Computed values

r2SCAN meta-GGA predicts that tetragonal MoRhV<sub>2</sub> (space group No. 123) has an unscreened Drude plasma energy of 4.79 eV, a minimum Drude plasma frequency over polarization directions of 4.72 eV, a lowest plasmon energy of 10.87 eV, a localised surface plasmon Q factor (−ε<sub>1</sub>/ε<sub>2</sub>) for 633 nm light of 0.23, an α<sub>s</sub> (opaque sample) of 34 % and a luminous transmittance of a 10 nm thick film of 13 %. r2SCAN meta-GGA predicts that monoclinic MoNiPd<sub>4</sub> (space group No. 10) has an unscreened Drude plasma energy of 4.70 eV, a minimum Drude plasma frequency over polarization directions of 2.92 eV, a lowest plasmon energy of 8.73 eV, a localised surface plasmon Q factor (−ε<sub>1</sub>/ε<sub>2</sub>) for 633 nm light of 0.41, an α<sub>s</sub> (opaque sample) of 28 % and a luminous transmittance of a 10 nm thick film of 14 %. r2SCAN+rVV10 gives AgBi (space group P63/mmc) an unscreened Drude plasma energy of 7.57 eV, a minimum Drude plasma frequency over polarization directions of 7.47 eV, a lowest plasmon energy of 10.85 eV, a localised surface plasmon Q factor (−ε<sub>1</sub>/ε<sub>2</sub>) for 633 nm light of 1.4, an α<sub>s</sub> (opaque sample) of 22 % and a luminous transmittance of a 10 nm thick film of 31 %. r2SCAN meta-GGA gives Ti3Al5 (space group Pmmm) an unscreened Drude plasma energy of 3.84 eV, a minimum Drude plasma frequency over polarization directions of 3.49 eV, a lowest plasmon energy of 16.61 eV, a localised surface plasmon Q factor (−ε<sub>1</sub>/ε<sub>2</sub>) for 633 nm light of 0.02, an α<sub>s</sub> (opaque sample) of 43 % and a luminous transmittance of a 10 nm thick film of 24 %. r2SCAN meta-GGA gives tetragonal Cu<sub>4</sub>Hf<sub>3</sub>Si<sub>6</sub> (space group No. 139) an unscreened Drude plasma energy of 3.76 eV, a minimum Drude plasma frequency over polarization directions of 2.47 eV, a lowest plasmon energy of 18.65 eV, a localised surface plasmon Q factor (−ε<sub>1</sub>/ε<sub>2</sub>) for 633 nm light of 0.00, an α<sub>s</sub> (opaque sample) of 43 % and a luminous transmittance of a 10 nm thick film of 21 %. r2SCAN+U gives cubic Co<sub>2</sub>O<sub>7</sub>Pt<sub>2</sub> (space group No. 227) an unscreened Drude plasma energy of 1.69 eV, an α<sub>s</sub> (opaque sample) of 71 %, a luminous transmittance of a 10 nm thick film of 81 % and a mean imaginary part of the interband dielectric function from 800 to 2500 nm of 13. r2SCAN meta-GGA gives TiNbMoGa (space group P4mm) an unscreened Drude plasma energy of 2.96 eV, a lowest plasmon energy of 20.16 eV, an α<sub>s</sub> (opaque sample) of 41 %, a luminous transmittance of a 10 nm thick film of 14 %, a hyperbolic bandwidth of 0.00 eV and a mean imaginary part of the interband dielectric function from 800 to 2500 nm of 42. r2SCAN meta-GGA gives cubic AlCuSi (space group No. 216) an unscreened Drude plasma energy of 5.75 eV, a lowest plasmon energy of 17.20 eV, an α<sub>s</sub> (opaque sample) of 45 %, a luminous transmittance of a 10 nm thick film of 21 % and a mean imaginary part of the interband dielectric function from 800 to 2500 nm of 11. r2SCAN meta-GGA predicts that monoclinic RuSeSn (space group No. 14) has an unscreened Drude plasma energy of 2.59 eV, a minimum Drude plasma frequency over polarization directions of 2.13 eV, a lowest plasmon energy of 18.86 eV, an α<sub>s</sub> (opaque sample) of 53 %, a luminous transmittance of a 10 nm thick film of 28 % and a hyperbolic bandwidth of 0.00 eV. r2SCAN meta-GGA predicts that tetragonal Fe<sub>2</sub>MnV (space group No. 123) has an unscreened Drude plasma energy of 4.33 eV, a minimum Drude plasma frequency over polarization directions of 4.24 eV, a lowest plasmon energy of 12.83 eV, an α<sub>s</sub> (opaque sample) of 39 %, a luminous transmittance of a 10 nm thick film of 15 % and a hyperbolic bandwidth of 0.00 eV. r2SCAN meta-GGA predicts that tetragonal MnRhTi<sub>2</sub> (space group No. 123) has an unscreened Drude plasma energy of 2.80 eV, a minimum Drude plasma frequency over polarization directions of 2.47 eV, a lowest plasmon energy of 10.38 eV, an α<sub>s</sub> (opaque sample) of 42 %, a luminous transmittance of a 10 nm thick film of 14 % and a hyperbolic bandwidth of 0.00 eV. r2SCAN+rVV10 predicts that rhombohedral AlCaPdSr (space group No. 160) has an unscreened Drude plasma energy of 4.44 eV, a minimum Drude plasma frequency over polarization directions of 3.81 eV, a lowest plasmon energy of 8.63 eV, a localised surface plasmon Q factor (−ε<sub>1</sub>/ε<sub>2</sub>) for 633 nm light of 1.8, an α<sub>s</sub> (opaque sample) of 29 % and a luminous transmittance of a 10 nm thick film of 61 %. r2SCAN meta-GGA predicts that tetragonal CaLaSi<sub>4</sub> (space group No. 119) has an unscreened Drude plasma energy of 4.15 eV, a minimum Drude plasma frequency over polarization directions of 2.56 eV, a lowest plasmon energy of 14.80 eV, a localised surface plasmon Q factor (−ε<sub>1</sub>/ε<sub>2</sub>) for 633 nm light of 0.05, an α<sub>s</sub> (opaque sample) of 43 % and a luminous transmittance of a 10 nm thick film of 27 %. r2SCAN meta-GGA gives monoclinic AgCu<sub>3</sub> (space group No. 12) an unscreened Drude plasma energy of 8.41 eV, a minimum Drude plasma frequency over polarization directions of 8.14 eV, a lowest plasmon energy of 8.95 eV, a localised surface plasmon Q factor (−ε<sub>1</sub>/ε<sub>2</sub>) for 633 nm light of 1.7, an α<sub>s</sub> (opaque sample) of 18 % and a luminous transmittance of a 10 nm thick film of 44 %. r2SCAN meta-GGA predicts that cubic GaMgPtZr (space group No. 216) has an unscreened Drude plasma energy of 5.06 eV, a lowest plasmon energy of 13.93 eV, an α<sub>s</sub> (opaque sample) of 45 %, a luminous transmittance of a 10 nm thick film of 32 % and a mean imaginary part of the interband dielectric function from 800 to 2500 nm of 24. r2SCAN meta-GGA gives rhombohedral NiOs<sub>3</sub>Sc<sub>2</sub> (space group No. 166) an unscreened Drude plasma energy of 3.96 eV, a minimum Drude plasma frequency over polarization directions of 2.20 eV, a lowest plasmon energy of 16.73 eV, a localised surface plasmon Q factor (−ε<sub>1</sub>/ε<sub>2</sub>) for 633 nm light of 0.08, an α<sub>s</sub> (opaque sample) of 35 % and a luminous transmittance of a 10 nm thick film of 12 %.